{"formula": "Ba3 O9 Ti1 W1 Zn1", "sg": "P63mc", "case": "600 K", "xc": "r²SCAN", "a-axis lattice thermal conductivity [W m⁻¹ K⁻¹]": 1.5, "lattice thermal conductivity along the b axis [W m⁻¹ K⁻¹]": 1.5, "c-axis lattice thermal conductivity [W m⁻¹ K⁻¹]": 1.6}
{"formula": "PtCoO2(0001) (R-3m) grown on AlGaN2(100) (Pmc21) [wurtzite (11-20)]", "xc": "r2SCAN+rVV10", "shortest nearest-neighbor distance across the interface [angstrom]": 2.08, "interface dipole (ID) [eV]": -0.114}
{"formula": "β-Si3N4", "case": "carbon-for-nitrogen substitution adjacent to a titanium-for-silicon substitution", "xc": "HSE06", "remark": "shallow levels aren't counted", "maximum stable charge [e]": 1, "lowest charge at which the defect is stable [e]": -2}
{"formula": "K2 Mg2 O7 Si2", "sg": "P-31m", "case": "(10-10) surface, thickness t = 8.8 Å", "xc": "HSE06", "surface electron affinity χ [eV]": 0.60}